Simulation summary

Ti$_{2}$Zn$_{2}$SrO$_{7}$ (Imm2, No. 44), temperature: 300 K
functional: r²SCAN
lattice heat conductivity: 5.7 W/mK
isotopically pure lattice thermal conductivity: 5.7 W/mK
phonon thermal conductivity κ$_{ph}$ in grains of size 100 nm: 4.0 W/mK
thermal diffusivity due to phonons: 2.1 mm²/s
constant-volume heat capacity: 2.65 MJ/(m³ K)
C$_{v}$-weighted anharmonic phonon linewidth as % of frequency: 3.0

KYbP2O7·2H2O (P21/c)
functional: r²SCAN
b-axis hole mass m$_{h}$,b: 32 m0
hole effective mass along [10$\bar{1}$]: 46 m0

SrBaSiSe$_{4}$ (P2$_{1}$/m, No. 11)
functional: r2SCAN+rVV10
B/G: 1.94
speed of longitudinal sound waves: 3.37 km s⁻¹
transverse elastic wave velocity v$_{t}$: 1.86 km s⁻¹
Debye-averaged speed of sound: 2.07 km s⁻¹
Debye temperature T$_{D}$: 202 K
theoretical minimum κ$_{L}$: 0.42 W/mK

NaLuS$_{2}$ (10$\bar{1}$1) [R$\bar{3}$m] with a Bi$_{4}$Ge$_{3}$O$_{12}$ (110) [I$\bar{4}$3d] overlayer
functional: r2SCAN+rVV10 with HSE06 band edges
VBO (film − the substrate): -1.75 eV
CBO (film − the substrate): -0.418 eV

CsPdO6Br (P312)
functional: LDA
remark: without LO-TO splitting
ω$_{max}$(Γ): 666 cm-1

Nb$_{3}$GeB (Cmcm, No. 63)
functional: r²SCAN
closest Nb–B contact distance: 2.21 Å
closest Nb–Ge contact distance: 2.64 Å

Sc$_{2}$BiO$_{2}$(0 0 1) surface (I4/mmm, No. 139)
functional: PBEsol
γ$_{surf}$: 0.90 J m-2

Al$_{2}$InBN$_{4}$ (P$\bar{4}$2m, No. 111), uniaxial strain ε = +2.4% along [001]
functional: r²SCAN
softest optical mode frequency at q = 0 (negative if unstable): 212.3 cm-1
isotropic average of the lattice thermal conductivity tensor at 300 K: 37.07 W/mK
300 K lattice thermal conductivity (LTC) transverse to the c axis: 39.21 W/mK
c-axis lattice thermal conductivity at 300 K: 32.78 W/mK
mean κ$_{lat}$ of the monoisotopic crystal at T = 300 K: 37.34 W/mK

W$_{10}$O$_{29}$ (P2/m, No. 10)
functional: BEEF-vdW
μ$_{spin}$(W): 0.00 μB

Cu$_{2}$Pd$_{5}$Cr (I4/mmm, No. 139)
functional: AM05
remark: not the ground state
total magnetic moment per atom: 0.35 μB per atom

In0.1875Ga0.8125Sb/AlSb on InAs(001)
functional: HSE06 with spin–orbit coupling
CBO (second layer − the first layer): 0.467 eV
VBO (first layer − the second layer): 0.514 eV
calculated energy gap of the first layer: 0.439 eV
calculated energy gap of the second layer: 1.419 eV

Ti$_{3}$CoS$_{6}$ (P$\bar{3}$1c, No. 163)
functional: HSE06
calculated E$_{gap}$: 0.00 eV
observed: Co0.3333TiS2 (alloy): band gap 0 eV (a metal, no gap)

Al$_{3}$Ca$_{3}$N$_{5}$ (P$\bar{1}$, No. 2), temperature: 300 K
functional: r²SCAN
lattice thermal conductivity κ$_{L}$ in the a direction: 6.0 W/mK
lattice thermal conductivity along [010]: 4.8 W/mK
lattice thermal conductivity along [001]: 5.6 W/mK

Ga$_{2}$CuNiCa (I$\bar{4}$m2, No. 119)
functional: r²SCAN
ε$_{2}$ at 3 eV excluding the intraband (Drude) term: 6.8
ε$_{2}$ at 5 eV excluding the intraband (Drude) term: 6.5

K3PrTm2Te6 (C2/m)
functional: r2SCAN+rVV10
electron effective mass m$_{n}$* (density of states): 1.4 m0
conduction-band effective DOS at 300 K: 4.1e+19 cm⁻³
spacing of the two lowest CBs: 0.19 eV
valence-band hole effective mass: 0.53 m0
density-of-states mass m$_{d}$* for holes: 0.96 m0
VB effective density of states at 300 K: 2.3e+19 cm⁻³

NiCo$_{8}$ (I4/mmm, No. 139)
functional: r²SCAN
remark: metallic, and in good metals electrons carry most of the heat
B/G: 1.98
speed of longitudinal sound waves: 6.15 km s⁻¹
transverse elastic wave velocity v$_{t}$: 3.38 km s⁻¹
Debye-averaged speed of sound: 3.77 km s⁻¹
Debye temperature T$_{D}$: 507 K
theoretical minimum κ$_{L}$: 1.5 W/mK